| crystal | symmetry | method | result |
|---|---|---|---|
| CsCl-type rhodium aluminide | - | DFT-PBEsol | cell volume V (2 atoms) 26.27 Å³ |
| TaCu3 | P-6m2 | DFT-PBEsol | unit cell volume (Z = 1) 53.42 Å³ |
| ordered CuIn0.5Ga0.5S2 | I-42m | DFT-r2SCAN | unit cell volume (16 atoms) 317.1 Å³ |
| Sc2AlN3 | P-3m1 | DFT-PBEsol | conventional cell volume (Z = 2) 122.4 Å³ |
| ferberite (iron(II) tungstate) | - | r²SCAN+U | unit cell volume (Z = 2) 135.2 Å³ |
| Hg5Ga2Te8 | I-4m2 | r²SCAN+rVV10 | cell volume V 993.0 Å³; number of atoms in the cell 30; volume per atom 33.10 Å³ |
| Hf2RuAu6 | C2/m | DFT-r2SCAN | volume of the unit cell 315.2 Å³; number of atoms in the cell 18 |
| LaAs2O4I | P4/mmm | DFT-r2SCAN | unit cell volume 133.2 Å³; number of formula units Z 1 |
| MoCu6Al | P4/mmm | HISS | volume of the conventional unit cell (8 atoms) 102.0 Å³ |
| Cs2LuAgBr6 | Fm-3m | DFT-PBEsol | volume of the unit cell (40 atoms) 1336 Å³ |
| CuZnMn3O8 | Cm | DFT-PBE | unit cell volume 270.9 Å³; number of atoms in the cell 26; volume per atom 10.42 Å³ |
| Ti3W5Cu6 | P4/mmm | DFT-PBE | cell volume V 204.7 Å³; number of formula units Z 1 |